Calculated properties

Crystal & Symmetry & Case & Functional & Remark & Result \\
\hline
orthorhombic Mg2InPN4 & Pmn2_1, No. 31 & free holes & r²SCAN+SOC & - & Seebeck coefficient at 900 K and a carrier concentration of 1e+18 cm⁻³ 779 μV K⁻¹; Seebeck coefficient at 900 K and a carrier concentration of 1e+19 cm⁻³ 581 μV K⁻¹; Seebeck coefficient at 900 K and a carrier concentration of 1e+20 cm⁻³ 383 μV K⁻¹; Seebeck coefficient at 900 K and a carrier concentration of 1e+21 cm⁻³ 189 μV K⁻¹ \\
tetragonal Ga2Se5 & I4/m, No. 87 & n-type carriers & r²SCAN+SOC & - & Seebeck coefficient at 900 K and a carrier concentration of 1e+18 cm⁻³ -716 μV K⁻¹; Seebeck coefficient at 900 K and a carrier concentration of 1e+19 cm⁻³ -518 μV K⁻¹; Seebeck coefficient at 900 K and a carrier concentration of 1e+20 cm⁻³ -323 μV K⁻¹; Seebeck coefficient at 900 K and a carrier concentration of 1e+21 cm⁻³ -142 μV K⁻¹ \\
moganite (SiO2) & - & n-type carriers & HSE06+SOC & - & Seebeck coefficient at 900 K and a carrier concentration of 1e+18 cm⁻³ -546 μV K⁻¹; Seebeck coefficient at 900 K and a carrier concentration of 1e+19 cm⁻³ -350 μV K⁻¹; Seebeck coefficient at 900 K and a carrier concentration of 1e+20 cm⁻³ -165 μV K⁻¹ \\
Ca2Ag3AsO6 & C2/m & holes & HSE06+SOC & - & Seebeck coefficient at 900 K and a carrier concentration of 1e+18 cm⁻³ 763 μV K⁻¹; Seebeck coefficient at 900 K and a carrier concentration of 1e+19 cm⁻³ 565 μV K⁻¹; Seebeck coefficient at 900 K and a carrier concentration of 1e+20 cm⁻³ 369 μV K⁻¹; Seebeck coefficient at 900 K and a carrier concentration of 1e+21 cm⁻³ 188 μV K⁻¹ \\
cubic Zr3N4 & - & free holes & r²SCAN+SOC & The undoped crystal's own electrons and holes change the coefficient by 10 μV/K or more up to 10¹⁸ per cm³ at 900 K, and the second set's often at heavier doping and lower temperature too. Those values hang on the gap, and on giving electrons and holes the same relaxation time. r2SCAN usually makes a gap too narrow. HSE06 gives these bands a gap of 1.53 eV & Seebeck coefficient at 900 K and a carrier concentration of 1e+18 cm⁻³ 554 μV K⁻¹; Seebeck coefficient at 900 K and a carrier concentration of 1e+19 cm⁻³ 505 μV K⁻¹; Seebeck coefficient at 900 K and a carrier concentration of 1e+20 cm⁻³ 312 μV K⁻¹; Seebeck coefficient at 900 K and a carrier concentration of 1e+21 cm⁻³ 139 μV K⁻¹ \\
Sb4Se3 & R-3m & electrons & HSE06+SOC & - & Seebeck coefficient at 900 K and a carrier concentration of 1e+18 cm⁻³ 12 μV K⁻¹; Seebeck coefficient at 900 K and a carrier concentration of 1e+19 cm⁻³ 11 μV K⁻¹; Seebeck coefficient at 900 K and a carrier concentration of 1e+21 cm⁻³ -80 μV K⁻¹ \\
triclinic Y6PdBr10 & P-1, No. 2 & free holes & HSE06+SOC & - & Seebeck coefficient at 900 K and a carrier concentration of 1e+18 cm⁻³ -201 μV K⁻¹; Seebeck coefficient at 900 K and a carrier concentration of 1e+19 cm⁻³ 303 μV K⁻¹; Seebeck coefficient at 900 K and a carrier concentration of 1e+20 cm⁻³ 292 μV K⁻¹; Seebeck coefficient at 900 K and a carrier concentration of 1e+21 cm⁻³ 106 μV K⁻¹ \\
cubic ZnZrF6 & - & free holes & r²SCAN+SOC & - & Seebeck coefficient at 900 K and a carrier concentration of 1e+18 cm⁻³ 857 μV K⁻¹; Seebeck coefficient at 900 K and a carrier concentration of 1e+19 cm⁻³ 658 μV K⁻¹; Seebeck coefficient at 900 K and a carrier concentration of 1e+20 cm⁻³ 460 μV K⁻¹; Seebeck coefficient at 900 K and a carrier concentration of 1e+21 cm⁻³ 260 μV K⁻¹ \\
rhombohedral ZnGa4As4S & R3m, No. 160 & free holes & HSE06+SOC & - & Seebeck coefficient at 900 K and a carrier concentration of 1e+18 cm⁻³ 549 μV K⁻¹; Seebeck coefficient at 900 K and a carrier concentration of 1e+19 cm⁻³ 354 μV K⁻¹; Seebeck coefficient at 900 K and a carrier concentration of 1e+20 cm⁻³ 185 μV K⁻¹; Seebeck coefficient at 900 K and a carrier concentration of 1e+21 cm⁻³ 77 μV K⁻¹ \\
monoclinic TmMoO4Cl & C2/m, No. 12 & n-type carriers & HSE & - & Seebeck coefficient at 900 K and a carrier concentration of 1e+18 cm⁻³ -682 μV K⁻¹; Seebeck coefficient at 900 K and a carrier concentration of 1e+19 cm⁻³ -484 μV K⁻¹; Seebeck coefficient at 900 K and a carrier concentration of 1e+20 cm⁻³ -289 μV K⁻¹; Seebeck coefficient at 900 K and a carrier concentration of 1e+21 cm⁻³ -117 μV K⁻¹ \\
monoclinic K2SiO2(NH2)2 & P2_1/c, No. 14 & free holes & r²SCAN+SOC & The holes are so heavy that they may hop rather than move in bands, which the calculation assumes & Seebeck coefficient at 900 K and a carrier concentration of 1e+18 cm⁻³ 852 μV K⁻¹; Seebeck coefficient at 900 K and a carrier concentration of 1e+19 cm⁻³ 654 μV K⁻¹; Seebeck coefficient at 900 K and a carrier concentration of 1e+20 cm⁻³ 455 μV K⁻¹; Seebeck coefficient at 900 K and a carrier concentration of 1e+21 cm⁻³ 255 μV K⁻¹ \\
monoclinic YSiF7 & P2_1, No. 4 & free holes & r²SCAN+SOC & The holes are so heavy that they may hop rather than move in bands, which the calculation assumes & Seebeck coefficient at 900 K and a carrier concentration of 1e+18 cm⁻³ 983 μV K⁻¹; Seebeck coefficient at 900 K and a carrier concentration of 1e+19 cm⁻³ 785 μV K⁻¹; Seebeck coefficient at 900 K and a carrier concentration of 1e+20 cm⁻³ 587 μV K⁻¹; Seebeck coefficient at 900 K and a carrier concentration of 1e+21 cm⁻³ 389 μV K⁻¹ \\